Computed values

DFT (r2SCAN) run on orthorhombic GeMnTm (space group Pnma) finished: ωp = 1.47 eV, Fermi velocity vF (rms) = 1.71 ×10⁵ m/s, ρλ = 41.7 ×10⁻¹⁶ Ω m², minimum plasma frequency = 1.23 eV, maximum plasma frequency = 1.61 eV, ρ0λ along the best axis = 34.1 ×10⁻¹⁶ Ω m²
diffusion Monte Carlo on cohesion (with LDA's fixed nodes, against r2SCAN+rVV10) run on triclinic Br2Cl9Sb (space group P-1) finished: DMC correction to E_coh = -0.14 eV atom⁻¹
r2SCAN+U run on triclinic AgCu2F8Ge (space group P-1) finished: saturation magnetization = 0.074 T, degree of spin polarisation at the Fermi energy = -100 %
r2SCAN+rVV10 run on rhombohedral AgLaPoS (space group R-3m) finished: La 5d orbital occupancy per atom = 1.8, La 4f orbital occupancy per atom = 0.2, centre of gravity of the occupied La 4f states with respect to the top of the valence band = -1.85 eV, Ag 4d orbital occupancy per atom = 9.9, centre of gravity of the occupied Ag 4d states with respect to the top of the valence band = -3.86 eV, Po 6p orbital occupancy per atom = 4.7
DFT (r2SCAN) run on tetragonal As2FeZr (space group P4/nmm) finished: shear modulus = 56.0 GPa, Young's modulus = 146 GPa, transverse contraction ratio = 0.30, volumetric mass density = 7.30 g/cm³, hydrostatic bulk modulus = 124 GPa, A^U = 0.46
DFT (r2SCAN) run on tetragonal As5Rh6Sr2 (space group I4/mmm) finished: bulk modulus = 95 GPa
DFT (r2SCAN) run on trigonal Al5Ga (space group P-3m1) finished: shear modulus = 29.5 GPa, Young's modulus = 79.4 GPa, transverse contraction ratio = 0.35, volumetric mass density = 3.52 g/cm³, hydrostatic bulk modulus = 86.2 GPa, A^U = 0.07
r2SCAN+rVV10 run on cubic CdTe(110)/cubic InSb(110) (remark: this method missed its lab check) finished: conduction band step from the substrate to the film = 0.39 eV
HSE06 + spin-orbit coupling run on trigonal AlCNSi (space group P3m1), mobile electrons finished: maximum S²σ/τ at 300 K = 21 ×10¹⁰ W/(m K² s), maximum S²σ/τ at 600 K = 57 ×10¹⁰ W/(m K² s), maximum S²σ/τ at 900 K = 100 ×10¹⁰ W/(m K² s)
r2SCAN+rVV10 run on rhombohedral Br6K2PbSn (space group R3) finished: electron effective mass m* = 0.81 m_0
r2SCAN+D4 run on Al (space group P4132), (001) surface, 6.9 Å film finished: surface energy γ = 1.09 J/m^2; vs measured: Al (Fm-3m): mean surface energy = 0.98 J/m² (solid-vapor surface)
DFT (r2SCAN) run on SrZnGaAl2 (space group I4mm) finished: bulk modulus = 64 GPa